Calculated properties

crystal, space group, case, theory, mean nearest neighbour distances (Zn–Te) [Å], mean nearest neighbour distances (Cr–Te) [Å]
Zn0.867Cr0.133Te, #216, configurationally random alloy, r2SCAN+rVV10, 2.63, 2.69